First-principles data

Compound, Symmetry, Functional, Result
Mg3AgZn8, P3m1, r2SCAN meta-GGA, occupation n_4d per Ag atom 9.9; occupied Ag 4d band center relative to the Fermi level -5.21 eV; occupation n_3d per Zn atom 10; occupied Zn 3d band center relative to the Fermi level -7.97 eV
CaLa2SnN, P4/mmm, r²SCAN+rVV10, occupation n_5d per La atom 2.0; occupied La 5d band center relative to the Fermi level -2.36 eV; occupation n_4f per La atom 0.2; occupied La 4f band center relative to the Fermi level -2.27 eV; occupation n_5s per Sn atom 1.4; occupied Sn 5s band center relative to the Fermi level -7.38 eV
Y4SbTe2Se, P2/m, r²SCAN+rVV10, occupation n_5s per Te atom 1.6; occupied Te 5s band center relative to the Fermi level -12.74 eV; occupation n_5p per Te atom 4.6; occupied Te 5p band center relative to the Fermi level -4.37 eV; occupation n_4p per Se atom 4.6; occupied Se 4p band center relative to the Fermi level -5.28 eV
C9H7FO4, P-1, r²SCAN+rVV10, occupation n_2p per F atom 5.3; normalized first moment of the occupied F 2p projected density of states about the VBM -5.29 eV
Ca2Cd3O5, C2/m, r2SCAN meta-GGA, occupation n_4d per Cd atom 10; normalized first moment of the occupied Cd 4d projected density of states about the VBM -6.72 eV; occupation n_2p per O atom 5.3; normalized first moment of the occupied O 2p projected density of states about the VBM -1.81 eV
C9H6O, P212121, r²SCAN+rVV10, occupation n_2p per C atom 2.8; normalized first moment of the occupied C 2p projected density of states about the VBM -4.43 eV; occupation n_1s per H atom 0.7; normalized first moment of the occupied H 1s projected density of states about the VBM -6.01 eV; occupation n_2p per O atom 4.6; normalized first moment of the occupied O 2p projected density of states about the VBM -3.45 eV
FrLa3F10, Fm-3m, r2SCAN meta-GGA, occupation n_5d per La atom 0.9; normalized first moment of the occupied La 5d projected density of states about the VBM -1.70 eV; occupation n_4f per La atom 0.2; normalized first moment of the occupied La 4f projected density of states about the VBM -0.95 eV; occupation n_2p per F atom 5.5; normalized first moment of the occupied F 2p projected density of states about the VBM -0.93 eV
Rb4I3Cl, Cmmm, r²SCAN+rVV10, occupation n_4p per Rb atom 6.0; normalized first moment of the occupied Rb 4p projected density of states about the VBM -9.49 eV; occupation n_5p per I atom 5.7; normalized first moment of the occupied I 5p projected density of states about the VBM -0.60 eV; occupation n_3p per Cl atom 5.8; normalized first moment of the occupied Cl 3p projected density of states about the VBM -1.39 eV
Cs3Tl3PbBr8, R-3m, r²SCAN+rVV10, occupation n_5p per Cs atom 6.0; normalized first moment of the occupied Cs 5p projected density of states about the VBM -7.08 eV; occupation n_6s per Tl atom 2.0; normalized first moment of the occupied Tl 6s projected density of states about the VBM -3.21 eV; occupation n_6p per Tl atom 0.8; occupation n_6s per Pb atom 2.0
Fr3LuF6, I4/m, r2SCAN meta-GGA, occupation n_5d per Lu atom 1.0; normalized first moment of the occupied Lu 5d projected density of states about the VBM -2.38 eV; occupation n_4f per Lu atom 14; normalized first moment of the occupied Lu 4f projected density of states about the VBM -0.30 eV; occupation n_2p per F atom 5.7; normalized first moment of the occupied F 2p projected density of states about the VBM -1.82 eV
RbCaCdBr5, C2/c, r²SCAN+rVV10, occupation n_4p per Rb atom 6.0; normalized first moment of the occupied Rb 4p projected density of states about the VBM -8.93 eV; occupation n_4d per Cd atom 10; normalized first moment of the occupied Cd 4d projected density of states about the VBM -6.95 eV; occupation n_4p per Br atom 5.7; normalized first moment of the occupied Br 4p projected density of states about the VBM -1.04 eV
BaCeCuSeS2, Cmcm, r²SCAN+rVV10, occupation n_5p per Ba atom 6.0; normalized first moment of the occupied Ba 5p projected density of states about the VBM -13.89 eV; occupation n_5d per Ce atom 1.9; occupation n_4f per Ce atom 1.3; normalized first moment of the occupied Ce 4f projected density of states about the VBM -0.26 eV; occupation n_3d per Cu atom 9.7